According to HSE06 hybrid DFT, Na2TlGaSe6 (Cm, no. 8) has a me* of 0.20 m0.

According to r2SCAN meta-GGA, Ni4AuZn3 (Pmma, no. 51) has a density of states at the Fermi level of 0.45 per eV per atom.